First-principles data

Compound & Symmetry & Method & Result \\
\hline
tetragonal Ga3Ag5 & #115 & r²SCAN & average Bader volume per Ag atom 17.6 Å3; average Bader volume per Ga atom 15.9 Å3 \\
CoPd3Cu & C2/m & r²SCAN & magnetic polarization J 0.48 T; Fermi-level spin polarization -58 % \\